DFT results

crystal; symmetry; case; method; remark; result
MgGa8; I4/mmm; -; r²SCAN; -; "electrons per atom (filled shells, Ga 4s) 1.3; band centre from the Fermi level (filled shells, Ga 4s) -5.32 eV; electrons per atom (filled shells, Ga 4p) 1.9; band centre from the Fermi level (filled shells, Ga 4p) -4.31 eV"
In2PdYb; No. 63; (010) surface plane, Pd-terminated, with 2 In beneath; r²SCAN; -; outer atoms move out from slab middle (Pd) -0.29 Å
R-3 CaSnO3(0001) on P-3m1 SnS2(0001); -; -; r2SCAN+rVV10; -; "work of separation 0.322 J/m²; shortest distance across 2.97 Å; interface dipole -0.630 eV"
Pt2BrCl5I2; Cm; -; LDA; doubtful: it includes the strain energy of another functional's geometry; formation energy -0.6 eV per atom
SbAsSe3; No. 11; -; r2SCAN+rVV10 shifted to the HSE06 gap; -; "refractive index at long wavelengths 4.26; electronic permittivity 18.1; refractive index at 589 nm 4.42; birefringence at long wavelengths 0.866; birefringence at 589 nm 1.273; onset of direct absorption at 1 per μm 0.79 eV"
Sr3CaHf4O12; P4/mmm; -; HSE06; -; calculated band gap 5.3 eV
Y4PdGa12; Im-3m; (110) surface, ending in half a plane of Ga over Y2PdGa2; r²SCAN; -; work function 3.9 eV
Li2GeF6; P42/mnm; O on F's site, site 4f at 0.28 0.28 0, in the growth that favours it most; r2SCAN with HSE06 band edges; -; formation energy with Fermi level in mid gap 1.92 eV
TiO2(110) (P4_2/mnm)/trigonal SiO2(10-10) heterointerface, fit 3; -; -; r2SCAN+rVV10 with HSE06 band edges; -; "valence offset (film less substrate) 1.18 eV; conduction offset (film less substrate) -3.31 eV"
Pb2As3O6Cl; No. 62; -; r2SCAN+rVV10; -; "electron mass (along a) 0.97 m_e; electron mass (along b) 1.2 m_e; electron mass (along c) 1.6 m_e"
Pt3PdTe8; No. 12; -; r2SCAN+rVV10; -; "absorption of a small sphere in water (400 to 700 nm) 15 μm²/μm³; absorption of a small sphere in water (700 to 1350 nm) 3.9 μm²/μm³"
CGeSi6; No. 8; -; r²SCAN; -; lowest optical phonon at the zone centre (negative if imaginary) 104.3 cm⁻¹
α-germanium telluride; -; Mg_i center; DD-RSH-CAM; further charges may be stable; "transition level above valence band (+2/+1) 0.56 eV; transition level below conduction band (+2/+1) 0.00 eV; transition level above valence band (+1/0) 0.56 eV; transition level below conduction band (+1/0) 0.00 eV"
NpY2Li3Se6; No. 12; -; r²SCAN; -; "energy above hull 7 meV/atom; cohesive energy 4.60 eV/atom; density 5.31 g/cm³; formation energy with spin-orbit coupling -1.871 eV/atom"
Mn2CaRb3F9; No. 164; -; HSE06; -; calculated band gap 5.5 eV
thiospinel Cr4FeCuS8; -; -; r2SCAN+U and HSE06; -; "elastic constant (C11) 144 GPa; elastic constant (C12) 69.2 GPa; elastic constant (C44) 48.4 GPa"
Co4La5; No. 12; -; r²SCAN; metallic, and in good metals electrons carry most of the heat; "bulk over shear modulus 1.88; longitudinal sound speed 2.80 km/s; transverse sound speed 1.56 km/s; mean sound speed 1.74 km/s; Debye temperature 176 K; minimum lattice thermal conductivity 0.38 W/(m K)"
WY6O12; No. 148; at 300 K; r²SCAN; -; "lattice thermal conductivity (a) 4.1 W/(m K); lattice thermal conductivity (b) 4.1 W/(m K); lattice thermal conductivity (c) 5.4 W/(m K)"
Ca2NF; Fd-3m; N on F's site, in the growth that favours it most; r2SCAN with HSE06 band edges; further charges may be stable; "formation energy with Fermi level at valence band top (charge -1) 2.11 eV; formation energy with Fermi level at valence band top (charge -2) 3.46 eV"
ordered Mg0.5Hg0.5S; No. 8; -; HSE06; -; "calculated least direct gap 2.05 eV; calculated band gap with spin-orbit coupling 2.03 eV; calculated least direct gap with spin-orbit coupling 2.03 eV"
TiHfBa2O6; No. 99; Al_Ti center; r2SCAN with HSE06 band edges; -; "unpaired electrons (charge +1) 0.00; unpaired electrons (charge 0) 1; unpaired electrons (charge -1) 0.00"
Al2Sc5Te2; No. 64; V_Al[0] center, Al-rich; r²SCAN; -; formation energy 2.6 eV
IrIn3; Pnma; -; r²SCAN; -; "shear modulus 40.0 GPa; Young's modulus 107 GPa; Poisson ratio 0.33; density 10.7 g/cm³; hydrostatic bulk modulus 106 GPa; universal anisotropy index 0.56"
SrLaPt2In4; Amm2; -; r²SCAN; -; mean interband ε2 from 800 to 2500 nm 31